MACE-MPA-0 (machine-learned potential) gives LaBi<sub>4</sub>ScO<sub>9</sub> (Cm, no. 8) a volume of the unit cell (Z = 2) of 477.8 Å³.
r²SCAN gives Ta<sub>2</sub>V<sub>4</sub>C<sub>3</sub> (P3m1, no. 156) a unit-cell volume (Z = 1) of 106.7 Å³ and a volume per atom of 11.86 Å³.
rev-vdW-DF2 predicts that W<sub>3</sub>MoTe<sub>8</sub> (P-6m2, no. 187) has a unit-cell volume of 321.0 Å³, a number of atoms in the cell of 12 and a volume per atom of 26.75 Å³.
MACE-MPA-0 (machine-learned potential) predicts that ZrHfNb<sub>2</sub>N<sub>4</sub> (P3m1, no. 156) has a conventional cell volume of 90.46 Å³ and a number of atoms in the cell of 8.
PBE predicts that K<sub>2</sub>MnTe<sub>2</sub> (Ibam, no. 72) has a conventional cell volume of 733.6 Å³, a number of atoms in the cell of 20 and a volume per atom of 36.68 Å³.
WC predicts that Ga<sub>2</sub>AlNAs<sub>2</sub> (P-3m1, no. 164) has a unit cell volume (6 atoms) of 92.94 Å³.
HSE06 gives Ni<sub>5</sub>Sb<sub>4</sub>O<sub>15</sub> (P3c1, no. 158) a unit cell volume (48 atoms) of 505.9 Å³.
r²SCAN gives 4H-AlN (P63mc) a unit cell volume of 83.36 Å³ and a number of atoms in the cell of 8.
r2SCAN+rVV10 gives Cs<sub>3</sub>AuSn<sub>4</sub> (Pmmn, no. 59) a volume of the unit cell (Z = 2) of 673.9 Å³ and a volume per atom of 42.12 Å³.
r²SCAN predicts that LiTlO<sub>2</sub> (Pmc2<sub>1</sub>, no. 26) has a volume of the conventional unit cell of 108.1 Å³ and a number of atoms in the cell of 8.
SCAN+rVV10 predicts that half-Heusler ZrIrAs (F-43m) has a unit cell volume (12 atoms) of 223.9 Å³.
rVV10 gives HfZrSeTe<sub>3</sub> (Cm, no. 8) a cell volume V of 362.6 Å³ and a number of atoms in the cell of 12.
PET-OMAD-S (machine-learned potential) gives Sn<sub>4</sub>CdSe<sub>5</sub> (I4/m, no. 87) a cell volume V of 510.7 Å³, a number of atoms in the cell of 20 and a volume per atom of 25.54 Å³.
r²SCAN gives Ba<sub>2</sub>SmTaO<sub>6</sub> (I4/m, no. 87) a volume of the conventional unit cell (20 atoms) of 311.6 Å³ and a volume per atom of 15.58 Å³.
PBEsol+D3(BJ) predicts that InGaP<sub>2</sub> (P3m1, no. 156) has a unit cell volume (4 atoms) of 90.01 Å³.
r²SCAN predicts that Ca<sub>3</sub>MgTe<sub>4</sub> (R-3m, no. 166) has a cell volume V (hexagonal axes, Z = 3) of 741.1 Å³.